Simulation summary

Pt-Ni compound Pt7Ni2 (P-31m, trigonal), (11-20) biaxial strain, ε = +1.6% by SevenNet-0 (machine-learned potential) → lowest Γ-point phonon frequency excluding acoustic modes (imaginary reported as negative) 39.54 1/cm
SrAg2BiF8 (P-1) by HISS → D(E) averaged from about 0.4 eV below to about 0.4 eV above EF 0.405 states/eV per atom
ordered HgSe0.8S0.2 (R3m, rhombohedral) by r²SCAN + spin-orbit coupling (remark: The undoped crystal's own electrons and holes change the coefficient by 10 μV/K or more up to 10¹⁹ per cm³ at 300 K, up to 10²⁰ at 600 K and up to 10²⁰ at 900 K, and the second set's often at heavier doping and lower temperature too. Those values, of which some even have their sign reversed, hang on the overlap, and on giving electrons and holes the same relaxation time. r2SCAN can close a real gap) → thermopower of the undoped material at 300 K assuming DOS-proportional scattering -120 uV/K, thermopower of the undoped material at 600 K assuming DOS-proportional scattering -96 uV/K, thermopower of the undoped material at 900 K assuming DOS-proportional scattering -82 uV/K
CsHS (cesium hydrosulfide) (P2_1/m, monoclinic), (010) biaxial strain, ε = -1% by r²SCAN → lattice parameter a 4.831 Å, cell parameter along the b axis 5.440 Å, cell length c 7.192 Å, ρ_calc 2.984 g cm⁻³, mean NN distance 1.971 Å, shortest S–X distance (X in the first shell) 1.344 Å
bismuth selenide (Bi10Se3) (R-3m, rhombohedral) by r²SCAN+rVV10 → elastic stiffness constant C11 82.4 GPa, elastic stiffness constant C12 27.6 GPa, elastic stiffness constant C13 26.5 GPa, elastic stiffness constant C33 36.3 GPa, elastic stiffness constant C44 23.2 GPa, elastic stiffness constant C14 12.8 GPa
KGeH2 (P1) by r²SCAN shifted to the HSE06 gap → long-wavelength index of refraction 2.09, high-frequency dielectric constant 4.37, refractive index n (λ = 589 nm) 2.31, birefringence Δn at long wavelengths 0.327, birefringence at a wavelength of 589 nm 0.583, direct absorption onset at α = 1 μm⁻¹ 2.60 eV
calcium hafnium iridium oxide (CaHfIrO6) (P-31c, trigonal) by r²SCAN → E_hull 69 meV atom⁻¹, E_coh 5.92 eV atom⁻¹, ρ_calc 7.01 g cm⁻³, formation energy with SOC -2.305 eV atom⁻¹
D022 TaNi3 (I4/mmm, tetragonal), +2.4% (100) biaxial strain, out-of-plane dimension fixed by PET-OMat-S (machine-learned potential) → lowest Γ-point phonon frequency excluding acoustic modes (imaginary reported as negative) 141.3 1/cm
Sr3Ga3Ge2TaO14 (P321, trigonal), free holes by r²SCAN + spin-orbit coupling (remark: The holes are so heavy that they may hop rather than move in bands, which the calculation assumes) → thermoelectric power (TEP) at 900 K with doping of 1e+18 per cubic centimetre 827 uV/K, thermoelectric power (TEP) at 900 K with doping of 1e+19 per cubic centimetre 628 uV/K, thermoelectric power (TEP) at 900 K with doping of 1e+20 per cubic centimetre 430 uV/K, thermoelectric power (TEP) at 900 K with doping of 1e+21 per cubic centimetre 230 uV/K
Li-Lu-Ni-Sn compound LiLuNiSn (F-43m, cubic) by r²SCAN → E_hull 0.0 meV atom⁻¹, E_coh 4.05 eV atom⁻¹, ρ_calc 9.02 g cm⁻³, formation energy with SOC -0.593 eV atom⁻¹
mercury neptunium oxide (Hg2NpO4) (P-1, triclinic), temperature: 300 K by r²SCAN+rVV10 → frequency at 50% cumulative lattice thermal conductivity 49 1/cm, frequency at 90% cumulative lattice thermal conductivity 286 1/cm
ZnO (P3m1) by r²SCAN → Kurtz–Perry effective second-harmonic generation coefficient dKP 11.9 pm/V, max. d_SHG (all polarizations parallel) 23.8 pm/V, Miller's rule coefficient Δ 0.297 pm/V
Ta-Nb-Fe compound Ta6NbFe5 (Immm, orthorhombic) by r²SCAN → mean atomic volume 15 Å3/atom
Na2TeCl5 (Cmcm, orthorhombic) by r²SCAN+rVV10 → dNN(Te–Cl) 2.48 Å, dNN(Na–Cl) 2.74 Å
Ru-Ta compound RuTa3 (P2_1/m, monoclinic) by r²SCAN → enthalpy of formation -0.2 eV atom⁻¹
Sc5InGe2 (I4/mcm) by r²SCAN → imaginary part of the interband dielectric function at 0.5 eV 57, imaginary part of the interband dielectric function at 0.75 eV 32, imaginary part of the interband dielectric function at 1 eV 39, imaginary part of the interband dielectric function at 1.25 eV 29, imaginary part of the interband dielectric function at 1.5 eV 20, imaginary part of the interband dielectric function at 2 eV 12
vanadium molybdenum nitride (V2MoN3) (P-6m2, hexagonal) by r²SCAN → magnetization M 0.0 μB/atom
Tl2GeBr2F2 (I4/mmm, tetragonal) by r²SCAN → DOS effective mass md* of the conduction band 2.1 m_0, NC (300 K) 7.6e+19 cm^-3, energy difference between the first and second conduction bands 0.70 eV, hole effective mass 0.67 m_0, valence-band density-of-states effective mass 1.5 m_0, 300 K effective density of valence-band states NV 4.4e+19 cm^-3
ZnInGaO4 (indium gallium zinc oxide) (R3m, rhombohedral), Ti replacing Ga by r²SCAN with HSE06 band edges (remark: further charges may be stable) → donor ionization energy (0/+) 0.03 eV
thallium actinium oxide (TlAc3O6) (Cmc2_1, orthorhombic) by r²SCAN → Bader volume averaged over Tl sites 20.7 Å³, Bader volume averaged over Ac sites 22.2 Å³, Bader volume averaged over O sites 16.0 Å³
silver palladium fluoride (Ag5PdF8) (I-4, tetragonal) by HSE06 → calculated direct band gap 1.20 eV
tantalum indium carbide (Ta3InC) (Cmcm, orthorhombic) by r²SCAN → elastic stiffness constant C11 346 GPa, elastic stiffness constant C12 125 GPa, elastic stiffness constant C13 183 GPa, elastic stiffness constant C22 310 GPa, elastic stiffness constant C23 124 GPa, elastic stiffness constant C33 248 GPa
lithium strontium plutonium oxide (LiSrPuO5) (C2/c, monoclinic) by HSE06 → calculated bandgap 3.1 eV
La-Sr-Pd compound LaSr3Pd (I4mm, tetragonal) by HSE03 → calculated bandgap 0.0 eV
Y-Mg-Pd compound Y3MgPd4 (P4/mmm, tetragonal) by r²SCAN → bulk elastic modulus 94 GPa
thallium zirconium fluoride (Tl5Zr2F13) (C2/m, monoclinic) by r²SCAN → Bader volume averaged over Tl sites 30.3 Å³, Bader volume averaged over Zr sites 9.8 Å³, Bader volume averaged over F sites 15.3 Å³
brownmillerite tetracalcium aluminoferrite by r²SCAN+U → elastic stiffness constant C11 215 GPa, elastic stiffness constant C12 105 GPa, elastic stiffness constant C13 81.0 GPa, elastic stiffness constant C22 263 GPa, elastic stiffness constant C23 88.8 GPa, elastic stiffness constant C33 256 GPa
Sc2AsSe (Pmmn) by r²SCAN → D(E) averaged from about 0.2 eV below to about 0.2 eV above EF 0.367 states/eV per atom, modulus of rigidity (Hill average) 58.20 GPa, VRH Young's modulus 143.0 GPa, Poisson's ratio (Voigt–Reuss–Hill average) 0.228, aggregate compressional wave velocity VP 5.796 km s⁻¹, polycrystalline shear wave velocity 3.440 km s⁻¹
Ti-Nb-Mn compound TiNbMn (I4mm, tetragonal) by r²SCAN → shear modulus 65.2 GPa, modulus of elasticity 174 GPa, negative ratio of transverse to axial strain 0.34, ρ_calc 7.28 g cm⁻³, hydrostatic bulk modulus 179 GPa, AU 1.5
RaMgGe (P4/nmm) by HSE06 → calculated bandgap 0.0 eV
SrYLuF8 (C2/c) by r²SCAN → enthalpy of formation -4.4 eV atom⁻¹
CsK2RbAu2P2 (Pm) by HSE06 → lowest Γ-point phonon frequency excluding acoustic modes (imaginary reported as negative) 32.36 1/cm